{"formula": "monoclinic CsTlAgCl3", "sg": "P2_1/m, monoclinic", "xc": "r2SCAN+rVV10", "formation energy from the elements [eV/atom]": -1.37}
{"formula": "triclinic C8H10CuN4O6", "sg": "P-1, triclinic", "xc": "r2SCAN+rVV10", "formation energy from the elements [eV/atom]": -0.52}
{"formula": "LaSc0.125Ti0.875O3", "sg": "Pnma, orthorhombic", "case": "chemically disordered alloy", "xc": "r2SCAN+U", "formation energy from the elements [eV/atom]": -3.62}
{"formula": "cubic FeRhPtCu", "sg": "F-43m, cubic", "xc": "DFT-r2SCAN", "formation energy from the elements [eV/atom]": -0.23}